DFT results

Task: estimate the HSE06 + SOC result for CB electrons in 2H-YCuO₂ (space group #194).
Answer: thermopower S with 1e+18 carriers/cm³ at 300 K -563 μV K⁻¹, thermopower S with 1e+19 carriers/cm³ at 300 K -366 μV K⁻¹, thermopower S with 1e+20 carriers/cm³ at 300 K -180 μV K⁻¹ and thermopower S with 1e+21 carriers/cm³ at 300 K -56 μV K⁻¹

Task: estimate the HSE06 + SOC result for positive charge carriers (holes) in monoclinic Na(CH₄ON₂)Cl·H₂O (space group #5).
Answer: thermopower S with 1e+18 carriers/cm³ at 300 K 736 μV K⁻¹, thermopower S with 1e+19 carriers/cm³ at 300 K 538 μV K⁻¹, thermopower S with 1e+20 carriers/cm³ at 300 K 340 μV K⁻¹ and thermopower S with 1e+21 carriers/cm³ at 300 K 152 μV K⁻¹

Q: What does r²SCAN + SOC give for positive charge carriers (holes) in orthorhombic GeTe (space group #62) (remark: The undoped crystal's own electrons and holes change the coefficient by 10 μV/K or more up to 10¹⁹ per cm³ at 600 K and up to 10²⁰ at 900 K, and the second set's often at heavier doping and lower temperature too. Those values, of which some even have their sign reversed, hang on the gap, and on giving electrons and holes the same relaxation time. r2SCAN usually makes a gap too narrow. HSE06 gives these bands a gap of 0.48 eV)?
A: The thermopower S with 1e+18 carriers/cm³ at 300 K is 411 μV K⁻¹, the thermopower S with 1e+19 carriers/cm³ at 300 K is 227 μV K⁻¹, the thermopower S with 1e+20 carriers/cm³ at 300 K is 84 μV K⁻¹ and the thermopower S with 1e+21 carriers/cm³ at 300 K is 29 μV K⁻¹.

Q: What does r²SCAN + SOC give for positive charge carriers (holes) in monoclinic silver cadmium tin sulfide Ag₂CdSnS₄ (space group #7) (remark: The undoped crystal's own electrons and holes change the coefficient by 10 μV/K or more up to 10¹⁸ per cm³ at 900 K, and the second set's often at heavier doping and lower temperature too. Those values hang on the gap, and on giving electrons and holes the same relaxation time. r2SCAN usually makes a gap too narrow. HSE06 gives these bands a gap of 1.59 eV)?
A: The thermopower S with 1e+18 carriers/cm³ at 300 K is 567 μV K⁻¹, the thermopower S with 1e+19 carriers/cm³ at 300 K is 372 μV K⁻¹, the thermopower S with 1e+20 carriers/cm³ at 300 K is 200 μV K⁻¹ and the thermopower S with 1e+21 carriers/cm³ at 300 K is 75 μV K⁻¹.

Q: What does HSE06 + SOC give for electrons in half-Heusler TiNiSn (space group F-43m)?
A: The thermopower S with 1e+18 carriers/cm³ at 300 K is -546 μV K⁻¹, the thermopower S with 1e+19 carriers/cm³ at 300 K is -349 μV K⁻¹, the thermopower S with 1e+20 carriers/cm³ at 300 K is -164 μV K⁻¹ and the thermopower S with 1e+21 carriers/cm³ at 300 K is -46 μV K⁻¹.

Task: estimate the HSE06 + SOC result for positive charge carriers (holes) in rhombohedral LiCa₃SbO₆ (space group #167).
Answer: thermopower S with 1e+18 carriers/cm³ at 300 K 760 μV K⁻¹, thermopower S with 1e+19 carriers/cm³ at 300 K 562 μV K⁻¹, thermopower S with 1e+20 carriers/cm³ at 300 K 365 μV K⁻¹ and thermopower S with 1e+21 carriers/cm³ at 300 K 178 μV K⁻¹

Task: estimate the r²SCAN + SOC result for CB electrons in cryolite-type K₃YF₆ (space group #14).
Answer: thermopower S with 1e+18 carriers/cm³ at 300 K -424 μV K⁻¹, thermopower S with 1e+19 carriers/cm³ at 300 K -232 μV K⁻¹ and thermopower S with 1e+20 carriers/cm³ at 300 K -78 μV K⁻¹

Q: What does r²SCAN + SOC give for CB electrons in orthorhombic perovskite PbZrO₃ (space group #55)?
A: The thermopower S with 1e+18 carriers/cm³ at 300 K is -391 μV K⁻¹, the thermopower S with 1e+19 carriers/cm³ at 300 K is -202 μV K⁻¹, the thermopower S with 1e+20 carriers/cm³ at 300 K is -68 μV K⁻¹ and the thermopower S with 1e+21 carriers/cm³ at 300 K is -19 μV K⁻¹.

Task: estimate the HSE06 + SOC result for positive charge carriers (holes) in rhombohedral lithium strontium phosphide Li₄SrP₂ (space group #166).
Answer: thermopower S with 1e+18 carriers/cm³ at 300 K 507 μV K⁻¹, thermopower S with 1e+19 carriers/cm³ at 300 K 314 μV K⁻¹, thermopower S with 1e+20 carriers/cm³ at 300 K 142 μV K⁻¹ and thermopower S with 1e+21 carriers/cm³ at 300 K 35 μV K⁻¹

Q: What does HSE06 + SOC give for CB electrons in tetragonal BaAg₂SiSe₄ (space group #121)?
A: The thermopower S with 1e+18 carriers/cm³ at 300 K is -282 μV K⁻¹, the thermopower S with 1e+19 carriers/cm³ at 300 K is -112 μV K⁻¹ and the thermopower S with 1e+20 carriers/cm³ at 300 K is -30 μV K⁻¹.

Q: What does HSE06 + SOC give for positive charge carriers (holes) in monoclinic Cu₂SiS₃?
A: The thermopower S with 1e+18 carriers/cm³ at 300 K is 491 μV K⁻¹, the thermopower S with 1e+19 carriers/cm³ at 300 K is 296 μV K⁻¹, the thermopower S with 1e+20 carriers/cm³ at 300 K is 126 μV K⁻¹ and the thermopower S with 1e+21 carriers/cm³ at 300 K is 58 μV K⁻¹.

Task: estimate the r²SCAN + SOC result for positive charge carriers (holes) in tetragonal ordered Mg₀.₂₅Zn₀.₇₅Te (space group #121).
Answer: thermopower S with 1e+18 carriers/cm³ at 300 K 477 μV K⁻¹, thermopower S with 1e+19 carriers/cm³ at 300 K 283 μV K⁻¹, thermopower S with 1e+20 carriers/cm³ at 300 K 114 μV K⁻¹ and thermopower S with 1e+21 carriers/cm³ at 300 K 33 μV K⁻¹

Q: What does r²SCAN + SOC give for CB electrons in monoclinic Y₄N₂Te₂S (space group #12) (remark: The undoped crystal's own electrons and holes change the coefficient by 10 μV/K or more up to 10¹⁸ per cm³ at 900 K, and the second set's often at heavier doping and lower temperature too. Those values hang on the gap, and on giving electrons and holes the same relaxation time. r2SCAN usually makes a gap too narrow. HSE06 gives these bands a gap of 1.51 eV)?
A: The thermopower S with 1e+18 carriers/cm³ at 300 K is -553 μV K⁻¹, the thermopower S with 1e+19 carriers/cm³ at 300 K is -357 μV K⁻¹, the thermopower S with 1e+20 carriers/cm³ at 300 K is -173 μV K⁻¹ and the thermopower S with 1e+21 carriers/cm³ at 300 K is -35 μV K⁻¹.

Q: What does r²SCAN + SOC give for positive charge carriers (holes) in monoclinic barium titanium oxide Ba₂Ti₃O₈ (space group #12)?
A: The thermopower S with 1e+18 carriers/cm³ at 300 K is 683 μV K⁻¹, the thermopower S with 1e+19 carriers/cm³ at 300 K is 485 μV K⁻¹, the thermopower S with 1e+20 carriers/cm³ at 300 K is 291 μV K⁻¹ and the thermopower S with 1e+21 carriers/cm³ at 300 K is 123 μV K⁻¹.

Task: estimate the HSE06 + SOC result for electrons in Ga2SiS (space group I-42d).
Answer: thermopower S with 1e+18 carriers/cm³ at 300 K -539 μV K⁻¹, thermopower S with 1e+19 carriers/cm³ at 300 K -344 μV K⁻¹, thermopower S with 1e+20 carriers/cm³ at 300 K -165 μV K⁻¹ and thermopower S with 1e+21 carriers/cm³ at 300 K -52 μV K⁻¹

Task: estimate the HSE06 + SOC result for positive charge carriers (holes) in beta-Ba(OH)₂.
Answer: thermopower S with 1e+18 carriers/cm³ at 300 K 654 μV K⁻¹, thermopower S with 1e+19 carriers/cm³ at 300 K 456 μV K⁻¹ and thermopower S with 1e+20 carriers/cm³ at 300 K 262 μV K⁻¹

Task: estimate the HSE06 + SOC result for CB electrons in trigonal ordered Hg₀.₅Cd₀.₅Te (space group #156).
Answer: thermopower S with 1e+18 carriers/cm³ at 300 K -119 μV K⁻¹ and thermopower S with 1e+19 carriers/cm³ at 300 K -40 μV K⁻¹

Q: What does r²SCAN + SOC give for positive charge carriers (holes) in rhombohedral As₂Se₃ (space group #166) (remark: The undoped crystal's own electrons and holes change the coefficient by 10 μV/K or more up to 10¹⁸ per cm³ at 600 K and up to 10¹⁹ at 900 K, and the second set's often at heavier doping and lower temperature too. Those values, of which some even have their sign reversed, hang on the gap, and on giving electrons and holes the same relaxation time. r2SCAN usually makes a gap too narrow. HSE06 gives these bands a gap of 0.74 eV)?
A: The thermopower S with 1e+18 carriers/cm³ at 300 K is 559 μV K⁻¹, the thermopower S with 1e+19 carriers/cm³ at 300 K is 362 μV K⁻¹, the thermopower S with 1e+20 carriers/cm³ at 300 K is 178 μV K⁻¹ and the thermopower S with 1e+21 carriers/cm³ at 300 K is 55 μV K⁻¹.

Task: estimate the HSE06 + SOC result for positive charge carriers (holes) in trigonal Ba₃Ge₆O₉N₄ (space group #143) (remark: The holes are so heavy that they may hop rather than move in bands, which the calculation assumes).
Answer: thermopower S with 1e+18 carriers/cm³ at 300 K 767 μV K⁻¹, thermopower S with 1e+19 carriers/cm³ at 300 K 568 μV K⁻¹, thermopower S with 1e+20 carriers/cm³ at 300 K 369 μV K⁻¹ and thermopower S with 1e+21 carriers/cm³ at 300 K 166 μV K⁻¹

Task: estimate the r²SCAN + SOC result for holes in BaIn2O4 (space group P21/m).
Answer: thermopower S with 1e+18 carriers/cm³ at 300 K 720 μV K⁻¹, thermopower S with 1e+19 carriers/cm³ at 300 K 522 μV K⁻¹, thermopower S with 1e+20 carriers/cm³ at 300 K 329 μV K⁻¹ and thermopower S with 1e+21 carriers/cm³ at 300 K 165 μV K⁻¹

Task: estimate the HSE06 + SOC result for CB electrons in triclinic SrB₄O₆F₂ (space group #2).
Answer: thermopower S with 1e+18 carriers/cm³ at 300 K -438 μV K⁻¹, thermopower S with 1e+19 carriers/cm³ at 300 K -244 μV K⁻¹ and thermopower S with 1e+20 carriers/cm³ at 300 K -86 μV K⁻¹

Q: What does HSE06 + SOC give for positive charge carriers (holes) in orthorhombic Ag₂HgSnTe₂S₂ (space group #42)?
A: The thermopower S with 1e+18 carriers/cm³ at 300 K is 490 μV K⁻¹, the thermopower S with 1e+19 carriers/cm³ at 300 K is 305 μV K⁻¹, the thermopower S with 1e+20 carriers/cm³ at 300 K is 171 μV K⁻¹ and the thermopower S with 1e+21 carriers/cm³ at 300 K is 52 μV K⁻¹.

Task: estimate the HSE06 + SOC result for holes in La3BiO6 (space group R-3).
Answer: thermopower S with 1e+18 carriers/cm³ at 300 K 684 μV K⁻¹, thermopower S with 1e+19 carriers/cm³ at 300 K 486 μV K⁻¹, thermopower S with 1e+20 carriers/cm³ at 300 K 288 μV K⁻¹ and thermopower S with 1e+21 carriers/cm³ at 300 K 93 μV K⁻¹

Task: estimate the r²SCAN + SOC result for positive charge carriers (holes) in NASICON-type AgSn₂(PO₄)₃ (remark: The holes are so heavy that they may hop rather than move in bands, which the calculation assumes).
Answer: thermopower S with 1e+18 carriers/cm³ at 300 K 703 μV K⁻¹, thermopower S with 1e+19 carriers/cm³ at 300 K 505 μV K⁻¹, thermopower S with 1e+20 carriers/cm³ at 300 K 308 μV K⁻¹ and thermopower S with 1e+21 carriers/cm³ at 300 K 121 μV K⁻¹